Simulation summary

According to r2SCAN with spin–orbit coupling, n-decane (C10H22) has a bandgap (r2SCAN, SOC included) of 7.16 eV.

At the r2SCAN+rVV10 level, monoclinic In2HfI2Cl4 (C2/m) shows an effective hole mass parallel to b of 0.30 m_0, a m*_h (19° off [101]) of 0.83 m_0 and a m*_h (12° off [10−1]) of 3.7 m_0.

According to r2SCAN+rVV10, monoclinic In3SnBi (C2/m) has a hyperbolic window width of 0.00 eV and an absorptive part ε_2 of the interband dielectric function averaged from 800 to 2500 nm of 92.

At the HSE06 (on a learned potential's structures, which DFT didn't relax again where its forces were small, with any size correction from that potential's own relaxations, and in HSE06's lattice) level, monoclinic CuAs2O6 (C2/m) shows a V_O hopping barrier E_mig for the easiest percolating pathway at the HSE06 level of 1.67 eV.

At the r²SCAN level, monoclinic Ca2Mg2As3 (C2/m) shows an elastic constant C46 of -4.2 GPa.

According to DD-r2SCANH+SOC, monoclinic LiSn2I5 (C2) has a calculated electronic band gap of 1.58 eV.

At the r²SCAN level, orthorhombic YNi3Ga2 (Cmmm) shows a resistivity–mean free path product along the worst axis of 9.90 ×10⁻¹⁶ Ω m².

At the r²SCAN level, double perovskite K2LiInF6 shows a net magnetization of 0.00 Bohr magnetons per atom.

According to r²SCAN, Ba2AuAl2 (C2/c) has a Drude plasma frequency of 2.22 eV, a square root of the mean-square Fermi velocity of 3.13 ×10⁵ m/s, a ρλ of 34.0 ×10⁻¹⁶ Ω m², a minimum plasma energy ħω_p of 1.65 eV, an ω_p,max of 2.85 eV and a resistivity–mean free path product along the best axis of 22.0 ×10⁻¹⁶ Ω m².

According to r2SCAN+rVV10, orthorhombic Y2Te2S (Ibam) has an E above hull of 60 meV/atom, a cohesion energy of 5.23 eV/atom, a crystal density of 5.28 g/cm3 and a formation energy with SOC of -1.866 eV/atom.

At the r²SCAN level, orthorhombic RbMgPdF6 (Imma) shows an E above hull of 43 meV/atom, a cohesion energy of 3.96 eV/atom and a crystal density of 3.89 g/cm3.

According to r²SCAN, tetragonal RbSn (I41/acd) has an effective hole mass parallel to the ab plane of 0.80 m_0 and a m*_h,∥c of 0.73 m_0.

According to r²SCAN, monoclinic IrP2 (P21/c) (at T = 600 K) has a cubic-to-harmonic force ratio in percent at classical thermal displacements of 15, a percent of heat-carrying phonon scattering due to four-phonon processes of 3 and an off-diagonal contribution to lattice thermal conductivity in percent of 1.

According to r2SCAN+U, monoclinic Na2FeRuO6 (P21/c) has a D(E_F) of 0.27 per eV per atom.

At the PBEsol level, rhombohedral MgSiO3 (R32) (at 2 GPa) shows a lowest q = 0 optical phonon frequency ν_opt (minus sign if imaginary) of 224.4 cm^-1, an orientation-averaged phonon thermal conductivity at 300 K of 18.54 W/m-K, a lattice thermal conductivity perpendicular to the c axis at 300 K of 16.60 W/m-K, a lattice thermal conductivity κ_L along c at 300 K of 22.43 W/m-K and an average lattice thermal conductivity of the isotopically pure crystal at 300 K of 18.77 W/m-K. When MgSiO3 (enstatite, Pbca) at ambient pressure is measured, the thermal conductivity is 4.34 W/(m K) (293 K) and the thermal conductivity is 4.5 W/(m K) (298 K, average of literature measurements, mostly 20-35 C).

According to r²SCAN, rhombohedral GaN (R3m) (at the lattice parameters of AlN) has a lowest q = 0 optical phonon frequency ν_opt (minus sign if imaginary) of 87.85 cm^-1, a relative permittivity ε_r (electronic contribution, averaged over directions) of 5.136, a static refractive index n(0) averaged over directions of 2.266 and a double refraction (n_e − n_o) of 0.009. Experiment gives unstrained GaN (P63mc) an electronic permittivity of 5.35. Experiment gives unstrained GaN (wurtzite, P63mc) a refractive index of 2.5.

At the r²SCAN level, rhombohedral Ag2Ga13 (R-3m) shows a d_NN(Ga–Ga) of 2.52 Å and a minimum silver–gallium bond distance d_min of 2.78 Å.

At the r²SCAN level, VW14Mo (Cmmm) shows an elastic constant C11 of 537 GPa, an elastic constant C12 of 198 GPa, an elastic constant C13 of 197 GPa, an elastic constant C22 of 511 GPa, an elastic constant C23 of 224 GPa and an elastic constant C33 of 507 GPa.

According to r²SCAN, trigonal InGa2AsSb2 (P3m1) (-3.6% (0001) biaxial strain, out-of-plane dimension fixed) has a near-Fermi-level density of states (DOS, window half-width ≈ 0.2 eV) of 0.051 states/eV per atom, a strain energy per atom of 31.98 meV/atom and a mean in-plane stress σ_∥ (positive = tensile) of -5.349 GPa.

According to r²SCAN, Ta3TeBr7 (Cm) has an electronic band gap at the r2SCAN level without SOC of 0.89 eV.

At the r2SCAN+rVV10 with HSE06 band edges level, Mg_La in hexagonal La3CuGeSe7 (P63) (remark: further charges may be stable) shows an acceptor level (0/-) above E_v of 0.39 eV and an acceptor level (0/-) below E_c of 1.76 eV.

According to r2SCAN with HSE06 band edges, O_F in orthorhombic BaF2 (Pnma) (4c site (0.36, 0.25, 0.43)) has a free-to-bound emission linewidth at 300 K (electron capture in charge state 0) of 0.66 eV.

At the r²SCAN level, the (100) surface of tetragonal BaZnAlSi2 (I-4m2) (4.4 Å slab) shows a workfunction of 3.31 eV.

At the r²SCAN level, Ba2GeS5 (Cm) (remark: signs depend on the cell's orientation) shows a second-order nonlinear coefficient d33 of -23.7 pm/V, a second-order nonlinear coefficient d12 of -14.2 pm/V, a second-order nonlinear coefficient d32 of 2.24 pm/V, a second-order nonlinear coefficient d11 of -1.90 pm/V, a second-order nonlinear coefficient d13 of -1.55 pm/V and a second-order nonlinear coefficient d31 of 0.46 pm/V.

At the r²SCAN level, orthorhombic Y2IrAgGa4 (Amm2) shows an E_form of -0.67 eV/atom.

According to LDA, the (110) surface of cubic Nb3Cr (Fm-3m) (11.2 Å slab) has a near-Fermi-level density of states (DOS, window half-width ≈ 0.2 eV) of 1.239 states/eV per atom.

According to r²SCAN, tetragonal HfTiZnIn (P4mm) has a K_0 of 107 GPa.

According to r2SCAN+rVV10 with HSE06 band edges, S on O's site in Bi2OS2 (P4/nmm) (remark: further charges may be stable) has a transition level (4+/0) above E_v of 0.61 eV and a transition level (4+/0) below E_c of 0.67 eV.

At the optPBE-vdW level, the (101) surface of Ti3GaN (P4/mbm) (13.5 Å film) shows a calculated electronic band gap of 0.00 eV.

According to r2SCAN+rVV10, C6H26As2Mn3N8S6 (P-1) has a shear modulus of 11.0 GPa, an E of 28.2 GPa, a Poisson's ratio (μ) of 0.29, a crystal density of 2.21 g/cm3, an inverse volume compressibility of 21.0 GPa and a universal anisotropy index A^U of 1.4.

At the r2SCAN+rVV10 level, Cu2(OH)3Cl (P21/m) (at 300 K) shows a lattice thermal conductivity of 4.7 W/m-K, a κ_L (isotopically pure) of 4.8 W/m-K, a lattice contribution to the thermal conductivity with 100 nm grains of 3.5 W/m-K, a lattice thermal diffusivity (D_lat) of 1.9 mm²/s and a volumetric specific heat at constant volume of 2.43 MJ/(m³ K).

According to r²SCAN, the (010) surface of monoclinic Cu3Ga2(SeO3)6 (P21/c) (outermost layer a half-occupied layer of O, subsurface Se (out of Se2O), O, O (out of 4 O), 2 Ga (out of CuGa2) and 4 O, from the bulk band edges) has a conduction band minimum below the vacuum level of 5.74 eV.